Formula & Space group & Functional & Hull distance [meV atom⁻¹] & Cohesive energy (E_coh) [eV per atom] & Calculated density [g/cm³] & Formation energy with SOC [eV per atom] \\
\hline
K2Ce2NpS6 & C2/m & r2SCAN+rVV10 & 43 & 5.12 & 4.01 & -2.036 \\